Computed values

When Mn3Fe6Ni4Pd2 (space group P-1) is calculated with r²SCAN (remark: doubtful), the conventional cell volume (15 atoms) is 187.7 Å³.
When Ni5Pr (space group P6/mmm) is calculated with vdW-DF3-opt2, the conventional cell volume is 83.40 Å³ and the number of atoms in the cell is 6.
We ran PBE+U on Fe7LaO12 (space group Im-3) and found that its conventional cell volume (Z = 2) is 435.2 Å³.
When defect chalcopyrite zinc aluminum selenide is calculated with MACE-MPA-0 (machine-learned potential), the conventional cell volume is 348.7 Å³ and the number of atoms in the cell is 14.
When GaInMgO4 (space group R3m) is calculated with PBEsol, the conventional cell volume (hexagonal axes, 21 atoms) is 245.2 Å³ and the volume per atom is 11.68 Å³.
When In3N4Y (space group Pm-3m) is calculated with PBE, the conventional cell volume is 108.7 Å³ and the number of atoms in the cell is 8.
When cobalt(II) iodide (CoI2) (space group P-3m1) is calculated with rev-vdW-DF2, the conventional cell volume is 80.11 Å³ and the number of formula units Z is 1.
When Ge3HfO8 (space group Cc) is calculated with PET-MAD-S 1.6+D3(BJ) (machine-learned potential), the conventional cell volume is 472.1 Å³ and the number of atoms in the cell is 48.